First-principles data

- BaPbS2 (space group Pm): DFT (PBEsol) conventional cell volume 117.9 Å³, number of atoms in the cell 4
- SrSnO3 (strontium tin oxide) (space group R-3c): DFT (PBEsol) unit cell volume (hexagonal axes, 30 atoms) 399.0 Å³
- Ba4AuPSeS (space group Pm): r2SCAN meta-GGA volume of the conventional unit cell (16 atoms) 572.0 Å³, volume per atom 35.75 Å³
- ZnCd4SeS4 (space group P1): PET-MAD-S 1.6 (machine-learned potential) unit cell volume 247.0 Å³, number of formula units Z 1